First-principles data

Q: What does r2SCAN+SOC give for Sr₂RhTaO₆ in I4/m (remark: The undoped crystal's own electrons and holes change the coefficient by 10 μV/K or more up to 10¹⁸ per cm³ at 900 K, and the second set's often at heavier doping and lower temperature too. Those values hang on the gap, and on giving electrons and holes the same relaxation time. r2SCAN usually makes a gap too narrow. HSE06 gives these bands a gap of 2.99 eV)?
A: The intrinsic Seebeck coefficient at 900 K is -647 uV/K.

Task: estimate the HSE06+SOC result for rocksalt YP.
Answer: intrinsic Seebeck coefficient at 300 K -9 uV/K, intrinsic Seebeck coefficient at 600 K -16 uV/K and intrinsic Seebeck coefficient at 900 K -21 uV/K

Q: What does HSE06+SOC give for CdZnTeSe in R3m?
A: The intrinsic Seebeck coefficient at 900 K is -473 uV/K.

Task: estimate the HSE06+SOC result for SrAg₄Sb₂ in R3̄m.
Answer: undoped a-axis Seebeck coefficient at 600 K -2 uV/K, undoped a-axis Seebeck coefficient at 900 K -1 uV/K, undoped thermopower at 300 K with ∇T along c -43 uV/K, undoped thermopower at 600 K with ∇T along c -80 uV/K and undoped thermopower at 900 K with ∇T along c -107 uV/K